Computed values

alpha-CsHF2 (I4/mcm) was studied in HSE06, where its computed energy band gap equals 8.6 eV.
Within BEEF-vdW, BeCd2ZnTe4 (R3m) is found to have a heat of formation of -0.4 eV/atom.